First-principles data

compound & space group & case & method & ΔM_tot per vacancy [μ_B] \\
\hline
LiCd2InTe4 & I-42m & neutral Te vacancy & r²SCAN+rVV10 & 0.00 \\
Tl2BaO2 & R-3m & neutral v_O center & r²SCAN+rVV10 & 0.00 \\
orthorhombic magnesium germanium nitride & Pna2_1 & neutral v_N center & r²SCANh & 1 \\
Y2Al2C3 & C2/m & neutral v_Al center & r²SCAN & 0.00 \\
LiBe2GaSe4 & I-4 & neutral v_Ga center & r²SCAN & 1 \\